DFT results

DFT (r2SCAN) predicts that Sn2ZrPb3O9 (Cm, no. 8) has a mean radius of the first coordination shell around the tin site of 2.063 Å.